Calculated properties

## Nb3GaC in Cmcm, #63
r2SCAN meta-GGA results
superconducting pairing gap: 0.27 meV
spread in the pairing gap Δ: 62 %
London penetration depth λL: 73 nm
coherence length ξ: 190 nm
electronic heat capacity coefficient renormalised by electron-phonon coupling: 8.2 mJ/(K² mol of formula units)
DOS at EF summed over both spin channels: 0.46 per eV per atom

## CaMgGa in P-62m, #189
r2SCAN meta-GGA results
superconducting pairing gap: 0.016 meV
London penetration depth λL: 56 nm
coherence length ξ: 5000 nm
electronic heat capacity coefficient renormalised by electron-phonon coupling: 5.7 mJ/(K² mol of formula units)
DOS at EF summed over both spin channels: 0.59 per eV per atom
intraband plasma frequency Ωp: 4.1 eV

## Ti5GaAl4 in P4/mmm
r2SCAN meta-GGA results
superconducting pairing gap: 0.039 meV
London penetration depth λL: 48 nm
coherence length ξ: 1700 nm
electronic heat capacity coefficient renormalised by electron-phonon coupling: 24 mJ/(K² mol of formula units)
DOS at EF summed over both spin channels: 0.75 per eV per atom
intraband plasma frequency Ωp: 4.9 eV

## Sc3RuPt2Ga3 in P-62m, #189
PBEsol with spin–orbit coupling results
superconducting pairing gap: 0.17 meV
spread in the pairing gap Δ: 41 %
London penetration depth λL: 88 nm
coherence length ξ: 220 nm
electronic heat capacity coefficient renormalised by electron-phonon coupling: 20 mJ/(K² mol of formula units)
DOS at EF summed over both spin channels: 0.63 per eV per atom

## Ti2NbC in C2/m, #12
r2SCAN meta-GGA results
superconducting pairing gap: 0.58 meV
spread in the pairing gap Δ: 88 %
London penetration depth λL: 60 nm
coherence length ξ: 77 nm
electronic heat capacity coefficient renormalised by electron-phonon coupling: 12 mJ/(K² mol of formula units)
DOS at EF summed over both spin channels: 0.79 per eV per atom

## Pt5AgSi in P4/mmm, #123
r2SCAN meta-GGA results
superconducting pairing gap: 0.052 meV
London penetration depth λL: 39 nm
coherence length ξ: 1600 nm
electronic heat capacity coefficient renormalised by electron-phonon coupling: 17 mJ/(K² mol of formula units)
DOS at EF summed over both spin channels: 0.70 per eV per atom
intraband plasma frequency Ωp: 6.1 eV

## NbPt2 in Immm, #71
PBEsol with spin–orbit coupling results
superconducting pairing gap: 0.042 meV
London penetration depth λL: 39 nm
coherence length ξ: 2200 nm
electronic heat capacity coefficient renormalised by electron-phonon coupling: 5.2 mJ/(K² mol of formula units)
DOS at EF summed over both spin channels: 0.53 per eV per atom
intraband plasma frequency Ωp: 5.9 eV

## SrRh2Sn2 in P4/nmm, #129
PBEsol with spin–orbit coupling results
superconducting pairing gap: 0.024 meV
London penetration depth λL: 65 nm
coherence length ξ: 2900 nm
electronic heat capacity coefficient renormalised by electron-phonon coupling: 7.9 mJ/(K² mol of formula units)
DOS at EF summed over both spin channels: 0.48 per eV per atom
intraband plasma frequency Ωp: 3.6 eV

## LaNi2As2 in P4/nmm
r2SCAN meta-GGA results
superconducting pairing gap: 0.69 meV
spread in the pairing gap Δ: 150 %
London penetration depth λL: 77 nm
coherence length ξ: 72 nm
electronic heat capacity coefficient renormalised by electron-phonon coupling: 9.0 mJ/(K² mol of formula units)
DOS at EF summed over both spin channels: 0.38 per eV per atom

## La4Ni2Rh in Fdd2, #43
r2SCAN meta-GGA results
superconducting pairing gap: 1.5 meV
spread in the pairing gap Δ: 22 %
London penetration depth λL: 140 nm
coherence length ξ: 13 nm
electronic heat capacity coefficient renormalised by electron-phonon coupling: 38 mJ/(K² mol of formula units)
DOS at EF summed over both spin channels: 0.97 per eV per atom

## Ca2Rh5B4 in Fmmm
r2SCAN meta-GGA results
superconducting pairing gap: 1.2 meV
spread in the pairing gap Δ: 95 %
London penetration depth λL: 73 nm
coherence length ξ: 42 nm
electronic heat capacity coefficient renormalised by electron-phonon coupling: 18 mJ/(K² mol of formula units)
DOS at EF summed over both spin channels: 0.41 per eV per atom

## LaPdTl in P-62m
PBEsol with spin–orbit coupling results
superconducting pairing gap: 0.16 meV
spread in the pairing gap Δ: 19 %
London penetration depth λL: 86 nm
coherence length ξ: 250 nm
electronic heat capacity coefficient renormalised by electron-phonon coupling: 8.7 mJ/(K² mol of formula units)
DOS at EF summed over both spin channels: 0.79 per eV per atom